Simulation summary

spinel Cd2SiO4, temperature: 300, carriers: electrons, doping: 19
functional: AMSET in r2SCAN with spin-orbit coupling
Seebeck coefficient calculated with AMSET at room temperature and an electron concentration of 10¹⁹ cm⁻³: -133 μV K⁻¹

rhombohedral Ca3N2H4 in R-3m, temperature: 300, carriers: electrons, doping: 19
functional: AMSET in r2SCAN
Seebeck coefficient calculated with AMSET at room temperature and an electron concentration of 10¹⁹ cm⁻³: -399 μV K⁻¹